First-principles data

When NbBS [P-3m1, trigonal] is calculated with r²SCAN+rVV10, the ε2^inter(3 eV) is 12 and the ε2^inter(5 eV) is 13.

We ran DFT (r2SCAN) on AgCrO4 [P21/c, monoclinic] and found that its magnetization M is 0.00 μB/atom.

When Sr6RhZn2 [P21/c, monoclinic] is calculated with DFT (r2SCAN), the formation energy is -0.14 eV per atom.

We ran DFT (r2SCAN) on CaCu2In2 [C2/m] and found that its CIELAB lightness L* is 79, its color coordinate a* is 6, its b* coordinate in CIELAB colour space is 3 and its CIE 1976 a,b chroma is 7.

We ran r²SCAN+rVV10 shifted to the HSE06 gap on C13H10CrO5S [P-1, triclinic] and found that its calculated excess of the optical onset over the energy gap is 0.21 eV, its photon energy at which the direct absorption coefficient reaches 10 μm⁻¹ is 3.15 eV, its 589 nm absorption coefficient due to k-conserving transitions is 0.00 per μm and its ideal PCE at 0.5 μm absorber thickness (direct transitions only) is 5.3 %.

We ran DFT (r2SCAN) on the (301) surface of CdTa2O6 [Pnma] and found that its surface energy σ is 1.14 J/m^2.

When EuYbCu2Sb2 [P-3m1, trigonal] is calculated with hybrid DFT (HSE06), the calculated band-gap energy is 0.00 eV.

We ran r²SCAN+U on Na6NiF8 [Fm-3m, cubic] and found that its formation energy relative to the convex hull is 0.0 meV/atom and its crystal density is 3.03 g/cm3.

We ran r²SCAN with HSE06 band edges on Mn at the Cu position (Mn(Cu)) in CaCuSF [P4/nmm, tetragonal] and found that its emission bandwidth at 300 K for hole capture by a center of charge 0 is 0.43 eV.

We ran BLYP on Cu3Mg(OH)6Cl2 [P-3m1, trigonal] and found that its longitudinal sound speed is 4.66 km s⁻¹, its transverse sound velocity vt is 2.61 km s⁻¹ and its characteristic Debye temperature Θ is 373 K.

We ran r²SCAN+rVV10 and r²SCAN on digallium pentatelluride [Cmc21, orthorhombic] and found that its electron Fröhlich coupling constant is 0.783, its e⁻ polaron binding energy is 11 meV, its conduction-band polaron mass is 0.38 m₀, its hole–LO-phonon Fröhlich coupling αh is 1.26 and its polaron binding energy Ep (holes) is 17 meV.

We ran r²SCAN+SOC on electrons in LaAgO2 [P63/mmc] and found that its maximum power factor per unit relaxation time (PF/τ) at 600 K is 28 ×10¹⁰ W/(m K² s) and its maximum power factor per unit relaxation time (PF/τ) at 900 K is 44 ×10¹⁰ W/(m K² s).